Simulation summary

- NaCuHgSnSe4 [I-4]: vdW-DF-C09 conventional cell volume 443.9 Å³, number of formula units Z 2
- Nb2WMoCo8 [P3m1]: HSE12 (remark: doubtful: a missing or small moment may come from starting with too little spin, or none) unit cell volume 144.1 Å³, number of formula units Z 1
- TaSSe [P63mc]: PBE+D3(BJ) unit cell volume 121.1 Å³, number of formula units Z 2
- CdThBr₆ [C2/m, #12]: r2SCAN+D3(BJ) unit cell volume (Z = 2) 539.7 Å³
- Ba₂PtCu [R3m, #160]: DFT-PBEsol cell volume V (hexagonal axes) 418.3 Å³, number of atoms in the cell 12, volume per atom 34.86 Å³
- Ga₂BN₃ [Imm2, #44]: WC unit cell volume (12 atoms) 113.2 Å³
- PtNiB₂ [Pmn2₁, #31]: r2SCAN+rVV10 conventional cell volume (8 atoms) 76.84 Å³
- BaSrTa₂O₇ [Immm, #71]: DFT-r2SCAN unit cell volume 635.4 Å³, number of atoms in the cell 44
- Au₂HgSiTe₄ [I-42m, #121]: PET-OMat-S (machine-learned potential) cell volume 511.3 Å³, number of formula units Z 2, volume per atom 31.96 Å³
- Bi₂ZrS₅ [Cmcm, #63]: r2SCAN+rVV10 volume of the conventional unit cell 902.7 Å³, number of formula units Z 4
- Rb3Mn2Cl2F5 [I4/mmm]: r2SCAN+U unit cell volume 463.0 Å³, number of atoms in the cell 24
- Pb2SnSTe2 [I4/mmm]: SevenNet-0 (machine-learned potential) conventional cell volume (Z = 2) 387.2 Å³
- CdPtSi [Pnma]: DFT-PBEsol unit cell volume 198.2 Å³, number of formula units Z 4
- Rb₂(N₃)Cl [C2/m, #12]: r2SCAN+rVV10 unit-cell volume (12 atoms) 310.6 Å³, volume per atom 25.88 Å³
- Na₃MoO₄Cl [P4/nmm, #129]: DFT-PBEsol conventional cell volume (Z = 2) 297.5 Å³
- CsFeF₃ [P6₃/mmc, #194]: DFT-PBE cell volume 190.2 Å³, number of formula units Z 2, volume per atom 19.02 Å³